r2SCAN gives In4Ag2Sr3 (C2/m) an EPC constant λ of 0.34, a proportion of the total e-ph coupling strength λ carried by the three lowest-lying branches of 21 %, a superconducting transition temperature of 0.00 K, an anisotropic superconducting transition temperature of 0.00 K, a γ (with electron-phonon mass enhancement) of 13 mJ/(K² mol of formula units) and an electronic density of states N(E_F) for both spin directions of 0.44 per eV per atom.
r2SCAN gives Al3Sc (P63/mmc) an EPC constant λ of 0.40, a proportion of the total e-ph coupling strength λ carried by the three lowest-lying branches of 34 %, a superconducting transition temperature of 0.43 K, an anisotropic superconducting transition temperature of 0.71 K, a superconducting transition temperature from the McMillan formula of 0.51 K and a superconducting transition temperature from the Allen–Dynes formula of 0.52 K.
PBEsol with spin–orbit coupling predicts that Hf3AlN (Cmcm) has an EPC constant λ of 0.35, a proportion of the total e-ph coupling strength λ carried by the three lowest-lying branches of 18 %, a superconducting transition temperature of 0.11 K, an anisotropic superconducting transition temperature of 0.13 K, a superconducting transition temperature from the McMillan formula of 0.13 K and a superconducting transition temperature from the Allen–Dynes formula of 0.13 K.
PBEsol gives Mn2Ga5 (P4/mbm) an electron-phonon mass enhancement parameter λ of minority-spin carriers of 0.96 and a spin-resolved λ_tr for the minority channel of 0.75.
r2SCAN gives IrMgNd4 (F-43m) an EPC constant λ of 0.53, a proportion of the total e-ph coupling strength λ carried by the three lowest-lying branches of 10 %, a critical temperature for superconductivity with the 4f electrons treated as nonmagnetic of 0.77 K, a SC transition temperature including gap anisotropy in the absence of 4f moments of 0.81 K, a McMillan superconducting critical temperature in the absence of 4f moments of 0.88 K and a critical temperature T_c from the Allen–Dynes formula with the 4f electrons treated as nonmagnetic of 0.90 K.
PBEsol predicts that cubic Laves phase Co2Y has an electron-phonon mass enhancement parameter λ of minority-spin carriers of 0.56 and a spin-resolved λ_tr for the minority channel of 0.60.
PBEsol with spin–orbit coupling predicts that ScOsGe (P-62m) has an EPC constant λ of 0.37, a proportion of the total e-ph coupling strength λ carried by the three lowest-lying branches of 26 %, a superconducting transition temperature of 0.16 K, an anisotropic superconducting transition temperature of 0.34 K, a superconducting transition temperature from the McMillan formula of 0.18 K and a superconducting transition temperature from the Allen–Dynes formula of 0.19 K.
PBEsol gives DyRu4B4 (I41/acd) an EPC constant λ of 0.72, a proportion of the total e-ph coupling strength λ carried by the three lowest-lying branches of 5 %, a critical temperature for superconductivity with the 4f electrons treated as nonmagnetic of 6.7 K, a SC transition temperature including gap anisotropy in the absence of 4f moments of 8.3 K, a McMillan superconducting critical temperature in the absence of 4f moments of 7.7 K and a critical temperature T_c from the Allen–Dynes formula with the 4f electrons treated as nonmagnetic of 8.0 K.
r2SCAN predicts that Pt2YSrAs2 (P63/mmc) has an EPC constant λ of 0.43, a proportion of the total e-ph coupling strength λ carried by the three lowest-lying branches of 13 %, a superconducting transition temperature of 0.31 K, an anisotropic superconducting transition temperature of 0.34 K, a superconducting transition temperature from the McMillan formula of 0.35 K and a superconducting transition temperature from the Allen–Dynes formula of 0.36 K.
r2SCAN gives BaPtSi (P213) an EPC constant λ of 0.17, a proportion of the total e-ph coupling strength λ carried by the three lowest-lying branches of 14 %, a superconducting transition temperature of 0.00 K, an anisotropic superconducting transition temperature of 0.00 K, a γ (with electron-phonon mass enhancement) of 1.7 mJ/(K² mol of formula units) and an electronic density of states N(E_F) for both spin directions of 0.21 per eV per atom.
r2SCAN predicts that Ni2CaAs2 (I4/mmm) has an EPC constant λ of 0.53, a proportion of the total e-ph coupling strength λ carried by the three lowest-lying branches of 62 %, a superconducting transition temperature of 0.82 K, an anisotropic superconducting transition temperature of 1.1 K, a superconducting transition temperature from the McMillan formula of 1.0 K and a superconducting transition temperature from the Allen–Dynes formula of 1.0 K.
r2SCAN gives TiW7 (Im-3m) an EPC constant λ of 0.17, a proportion of the total e-ph coupling strength λ carried by the three lowest-lying branches of 15 %, a superconducting transition temperature of 0.00 K, an anisotropic superconducting transition temperature of 0.00 K, a γ (with electron-phonon mass enhancement) of 7.4 mJ/(K² mol of formula units) and an electronic density of states N(E_F) for both spin directions of 0.33 per eV per atom.
r2SCAN gives Sc3As2S (Immm) an EPC constant λ of 0.22, a proportion of the total e-ph coupling strength λ carried by the three lowest-lying branches of 11 %, a superconducting transition temperature of 0.00 K, an anisotropic superconducting transition temperature of 0.00 K, a γ (with electron-phonon mass enhancement) of 4.9 mJ/(K² mol of formula units) and an electronic density of states N(E_F) for both spin directions of 0.28 per eV per atom.
r2SCAN predicts that PbCaLi (P-6m2) has an EPC constant λ of 0.30, a proportion of the total e-ph coupling strength λ carried by the three lowest-lying branches of 25 %, a superconducting transition temperature of 0.00 K, an anisotropic superconducting transition temperature of 0.00 K, a γ (with electron-phonon mass enhancement) of 2.9 mJ/(K² mol of formula units) and an electronic density of states N(E_F) for both spin directions of 0.32 per eV per atom.
PBEsol gives Co3Fe (Fm-3m) an electron-phonon mass enhancement parameter λ of minority-spin carriers of 1.46 and a spin-resolved λ_tr for the minority channel of 1.46.
r2SCAN gives Zr4CO (Pnc2) an EPC constant λ of 0.64, a proportion of the total e-ph coupling strength λ carried by the three lowest-lying branches of 18 %, a superconducting transition temperature of 4.3 K, an anisotropic superconducting transition temperature of 4.3 K, a superconducting transition temperature from the McMillan formula of 4.9 K and a superconducting transition temperature from the Allen–Dynes formula of 5.0 K.
r2SCAN gives Ti4Ge3Si (P21/m) an EPC constant λ of 0.11, a proportion of the total e-ph coupling strength λ carried by the three lowest-lying branches of 9 %, a superconducting transition temperature of 0.00 K, an anisotropic superconducting transition temperature of 0.00 K, a γ (with electron-phonon mass enhancement) of 4.3 mJ/(K² mol of formula units) and an electronic density of states N(E_F) for both spin directions of 0.20 per eV per atom.
r2SCAN predicts that ordered ScSe0.2S0.8 (R-3m) has an EPC constant λ of 0.84, a proportion of the total e-ph coupling strength λ carried by the three lowest-lying branches of 33 %, a superconducting transition temperature of 7.9 K, an anisotropic superconducting transition temperature of 8.3 K, a superconducting transition temperature from the McMillan formula of 8.2 K and a superconducting transition temperature from the Allen–Dynes formula of 8.5 K.
PBEsol with spin–orbit coupling predicts that Zr4C2SbSe (P-6m2) has an EPC constant λ of 0.37, a proportion of the total e-ph coupling strength λ carried by the three lowest-lying branches of 40 %, a superconducting transition temperature of 0.16 K, an anisotropic superconducting transition temperature of 0.37 K, a superconducting transition temperature from the McMillan formula of 0.19 K and a superconducting transition temperature from the Allen–Dynes formula of 0.19 K.
r2SCAN predicts that ZnIr2B2 (I4/mmm) has an EPC constant λ of 0.11, a proportion of the total e-ph coupling strength λ carried by the three lowest-lying branches of 42 %, a superconducting transition temperature of 0.00 K, an anisotropic superconducting transition temperature of 0.00 K, a γ (with electron-phonon mass enhancement) of 1.6 mJ/(K² mol of formula units) and an electronic density of states N(E_F) for both spin directions of 0.12 per eV per atom.
PBEsol with spin–orbit coupling gives Ta4N5 (I4/m) an EPC constant λ of 0.70, a proportion of the total e-ph coupling strength λ carried by the three lowest-lying branches of 30 %, a superconducting transition temperature of 5.3 K, an anisotropic superconducting transition temperature of 5.6 K, a superconducting transition temperature from the McMillan formula of 6.1 K and a superconducting transition temperature from the Allen–Dynes formula of 6.3 K.
PBEsol with spin–orbit coupling predicts that TiP-type HfAs (P63/mmc) has an EPC constant λ of 0.19, a proportion of the total e-ph coupling strength λ carried by the three lowest-lying branches of 21 %, a superconducting transition temperature of 0.00 K, an anisotropic superconducting transition temperature of 0.00 K, a γ (with electron-phonon mass enhancement) of 1.4 mJ/(K² mol of formula units) and an electronic density of states N(E_F) for both spin directions of 0.25 per eV per atom.
PBEsol with spin–orbit coupling predicts that TaMoC (P4/nmm) has an EPC constant λ of 0.92, a proportion of the total e-ph coupling strength λ carried by the three lowest-lying branches of 43 %, a superconducting transition temperature of 12 K, an anisotropic superconducting transition temperature of 13 K, a superconducting transition temperature from the McMillan formula of 13 K and a superconducting transition temperature from the Allen–Dynes formula of 14 K.
PBEsol gives VHoB4 (Pbam) an EPC constant λ of 0.14, a proportion of the total e-ph coupling strength λ carried by the three lowest-lying branches of 4 %, a critical temperature for superconductivity with the 4f electrons treated as nonmagnetic of 0.00 K, a SC transition temperature including gap anisotropy in the absence of 4f moments of 0.00 K, a γ (with electron-phonon mass enhancement) of 2.6 mJ/(K² mol of formula units) and an electronic density of states N(E_F) for both spin directions of 0.16 per eV per atom.
r2SCAN gives InHf3 (Pm-3m) an EPC constant λ of 0.38, a proportion of the total e-ph coupling strength λ carried by the three lowest-lying branches of 37 %, a superconducting transition temperature of 0.15 K, an anisotropic superconducting transition temperature of 0.18 K, a superconducting transition temperature from the McMillan formula of 0.17 K and a superconducting transition temperature from the Allen–Dynes formula of 0.17 K.
PBEsol with spin–orbit coupling gives Ir3WTi4 (I4/mmm) an EPC constant λ of 0.45, a proportion of the total e-ph coupling strength λ carried by the three lowest-lying branches of 37 %, a superconducting transition temperature of 0.60 K, an anisotropic superconducting transition temperature of 0.74 K, a superconducting transition temperature from the McMillan formula of 0.71 K and a superconducting transition temperature from the Allen–Dynes formula of 0.72 K.
r2SCAN predicts that Mg5In2 (Ibam) has an EPC constant λ of 0.38, a proportion of the total e-ph coupling strength λ carried by the three lowest-lying branches of 23 %, a superconducting transition temperature of 0.14 K, an anisotropic superconducting transition temperature of 0.15 K, a superconducting transition temperature from the McMillan formula of 0.17 K and a superconducting transition temperature from the Allen–Dynes formula of 0.18 K.
r2SCAN gives GaV3C (Cmcm) an EPC constant λ of 0.51, a proportion of the total e-ph coupling strength λ carried by the three lowest-lying branches of 26 %, a superconducting transition temperature of 1.8 K, an anisotropic superconducting transition temperature of 2.3 K, a superconducting transition temperature from the McMillan formula of 2.1 K and a superconducting transition temperature from the Allen–Dynes formula of 2.2 K.
r2SCAN predicts that SrGe2 (P-3m1) has an EPC constant λ of 0.15, a proportion of the total e-ph coupling strength λ carried by the three lowest-lying branches of 38 %, a superconducting transition temperature of 0.00 K, an anisotropic superconducting transition temperature of 0.00 K, a γ (with electron-phonon mass enhancement) of 0.77 mJ/(K² mol of formula units) and an electronic density of states N(E_F) for both spin directions of 0.09 per eV per atom.
r2SCAN gives rock-salt InAs an EPC constant λ of 1.11, a proportion of the total e-ph coupling strength λ carried by the three lowest-lying branches of 67 %, a superconducting transition temperature of 8.1 K, an anisotropic superconducting transition temperature of 9.2 K, a superconducting transition temperature from the McMillan formula of 8.0 K and a superconducting transition temperature from the Allen–Dynes formula of 8.6 K.
r2SCAN predicts that NiAs-type PtSb has an EPC constant λ of 0.66, a proportion of the total e-ph coupling strength λ carried by the three lowest-lying branches of 54 %, a superconducting transition temperature of 1.9 K, an anisotropic superconducting transition temperature of 2.4 K, a superconducting transition temperature from the McMillan formula of 2.1 K and a superconducting transition temperature from the Allen–Dynes formula of 2.2 K. When it is measured, the superconducting temperature is 2.1 K (B8_1).
r2SCAN predicts that AuSmSb2 (P4/nmm) has an EPC constant λ of 0.50, a proportion of the total e-ph coupling strength λ carried by the three lowest-lying branches of 17 %, a critical temperature for superconductivity with the 4f electrons treated as nonmagnetic of 0.69 K, a SC transition temperature including gap anisotropy in the absence of 4f moments of 0.87 K, a McMillan superconducting critical temperature in the absence of 4f moments of 0.81 K and a critical temperature T_c from the Allen–Dynes formula with the 4f electrons treated as nonmagnetic of 0.83 K.